## Ag2BeSnSe4 (space group I-42m), Be vacancy, in the growth that favours it most
r2SCAN+rVV10 with HSE06 band edges results
formation energy for E<sub>F</sub> in the middle of the band gap: 0.78 eV

## wurtzite-kesterite Ag<sub>2</sub>ZnSiS<sub>4</sub>, Al atom occupying a Si lattice site (AlSi), in the growth that favours it most
r2SCAN with HSE06 band edges results
remark: further charges may be stable
formation energy for E<sub>F</sub> in the middle of the band gap: 0.03 eV

## tetragonal CuInSiS<sub>4</sub> (space group I-4), vacant In site (VIn), in the growth that favours it most
r2SCAN with HSE06 band edges results
remark: further charges may be stable
formation energy for E<sub>F</sub> in the middle of the band gap: 2.31 eV

## melilite-type Ba<sub>2</sub>ZnGe<sub>2</sub>O<sub>7</sub>, N atom occupying an O lattice site (NO), site 2c at 0 0.5 0.84, in the growth that favours it most
r2SCAN with HSE06 band edges results
formation energy for E<sub>F</sub> in the middle of the band gap: 2.49 eV

## orthorhombic InAsSe<sub>3</sub> (space group Cmc2<sub>1</sub>), Sn atom occupying an As lattice site (SnAs), in the growth that favours it most
r2SCAN+rVV10 with HSE06 band edges results
remark: further charges may be stable
formation energy for E<sub>F</sub> in the middle of the band gap: 0.32 eV

## tetragonal MgZn<sub>3</sub>Se<sub>4</sub> (space group I-42m), native Zn interstitial (Zn<sub>i</sub>), in the growth that favours it most
r2SCAN with HSE06 band edges results
remark: further charges may be stable
formation energy for E<sub>F</sub> in the middle of the band gap: 1.49 eV

## monoclinic CaAcAgTe<sub>3</sub> (space group P2<sub>1</sub>/m), Sr atom occupying an Ag lattice site (SrAg), in the growth that favours it most
r2SCAN+rVV10 with HSE06 band edges results
formation energy for E<sub>F</sub> in the middle of the band gap: 2.31 eV